When NaPbFeO4 (Pmc2_1) is calculated with r2SCAN+U, the VB1–VB2 splitting in the spin channel of the VBM is 0.00 eV.
When Ga4TiO8 (C2/m) is calculated with hybrid DFT (HSE06), the unit-cell edge length a is 12.25 angstrom, the b-axis length is 3.022 angstrom, the c-axis length is 9.484 angstrom, the D_calc is 5.209 g/cm³, the mean nearest-neighbour distance is 1.870 angstrom and the interaxial angle β in the conventional cell is 124.4 deg.